Calculated properties

r²SCAN+rVV10 predicts that I4/mmm Ba2ZrO4(001) on P63/mmc WSe2(0001) has an ideal work of separation of 0.406 J/m2, a minimum interfacial distance of 3.49 angstrom and an interface dipole of -0.549 eV.
HSE06 gives MnOsAl (P4/nmm) (-1% uniaxial strain along [100]) (remark: without LO-TO splitting) a highest-frequency Γ mode without LO–TO splitting of 402 cm⁻¹.
r²SCAN with spin–orbit coupling gives Cu₂C₃N₃H₃I₂ (Cmc2₁) (remark: The undoped crystal's own electrons and holes change the coefficient by 10 μV/K or more up to 10¹⁹ per cm³ at 900 K, and the second set's often at heavier doping and lower temperature too. Those values hang on the gap, and on giving electrons and holes the same relaxation time. r2SCAN usually makes a gap too narrow. HSE06 gives these bands a gap of 2.00 eV) an undoped thermopower at 600 K with ∇T along a of 546 μV K⁻¹, an undoped thermopower at 900 K with ∇T along a of 421 μV K⁻¹, an intrinsic Seebeck coefficient along the b axis at 600 K of 282 μV K⁻¹, an intrinsic Seebeck coefficient along the b axis at 900 K of 300 μV K⁻¹, an intrinsic Seebeck coefficient along the c axis at 600 K of 415 μV K⁻¹ and an intrinsic Seebeck coefficient along the c axis at 900 K of 322 μV K⁻¹.
r2SCAN gives RhZn₃ (Pm-3m) an interband part of Im ε(ω) at a photon energy of 0.5 eV of 39, an interband part of Im ε(ω) at a photon energy of 0.75 eV of 25, an interband part of Im ε(ω) at a photon energy of 1 eV of 25, an interband part of Im ε(ω) at a photon energy of 1.25 eV of 12, an interband part of Im ε(ω) at a photon energy of 1.5 eV of 8.3 and an interband part of Im ε(ω) at a photon energy of 2 eV of 5.7.
r2SCAN predicts that La₂Rh₂PdSi₃ (Amm2) has an atomic volume of 19.1 Å³ per atom.
EAM (force field) gives Ti₂W₃ (R-3m) (+2% equibiaxial strain in (0001)) a minimum optical phonon frequency ω_min at the Γ point (imaginary modes negative) of 127.2 cm⁻¹.
r²SCAN shifted to the HSE06 gap with spin–orbit coupling predicts that Bi3BS6 (Cmc21) has a calculated E_onset − Eg of 0.03 eV, an E_onset (direct absorption, α = 10/μm) of 1.82 eV, an α_direct at λ = 589 nm of 25 per μm and a photovoltaic efficiency limit of a 0.5 μm film from direct optical transitions of 30.2 %.
r2SCAN predicts that the (20-1) surface of Y2Mn2Si2C (C2/m) (ending in half a plane of C over Y) has an electron work function of 3.18 eV.
r2SCAN predicts that TiMo₃Mn₆Ge₂ (P3m1) has a formation energy of -0.08 eV/atom.
r2SCAN gives Pd₄Cu (I4/mmm) (remark: doubtful) a density of states within about 0.2 eV of the Fermi energy of 1.628 states/eV per atom.
r²SCAN+U with the gap of HSE06, with independent particles gives NiWO4 (P2/c) a film extinction coefficient at 365 nm of 0.00 and a film refractive index at 365 nm of 2.57.
r2SCAN predicts that SrRu₂Al₂B (P4/mmm) has an incompressibility of 114 GPa.
HSE06 gives MgCo₅(P₂O₇)₄ (P-1) a calculated band gap Eg of 1.48 eV.
r2SCAN predicts that Ba₃HfTi₂N₆ (C2/m) has an atomic volume of 16.6 Å³ per atom.
r2SCAN gives Ba₂MgAg₄Ge₃ (P-4m2) a reflectance at a wavelength of 450 nm of 41 %, a reflectance at a wavelength of 550 nm of 52 %, a reflectance at a wavelength of 633 nm of 56 % and a reflectance at a wavelength of 650 nm of 57 %.
r2SCAN predicts that Li₄WO₅ (P-1) has an EFG Vzz (W) of -21.3 ×10²¹ V/m² and a (Vxx − Vyy)/Vzz at the W site of 0.46.